[r2SCAN with HSE06 band edges] Cu2Al2Se3S [C2], F_S center, Δμ at the growth limit of lowest defect ΔHf (remark: further charges may be stable): formation energy at the VBM for charge state +1 = 0.90 eV, formation energy at the VBM for charge state -1 = 4.63 eV, formation energy at the VBM for charge state -3 = 10.43 eV
[r2SCAN with HSE06 band edges] Sr3Ga3SbSi2O14 [P321], Mn_Ga center, Δμ at the growth limit of lowest defect ΔHf (remark: further charges may be stable): formation energy at the VBM for charge state +4 = -2.68 eV, formation energy at the VBM for charge state +2 = -3.22 eV, formation energy at the VBM for charge state +1 = -2.44 eV, formation energy at the VBM for charge state -1 = 4.13 eV, formation energy at the VBM for charge state -2 = 10.10 eV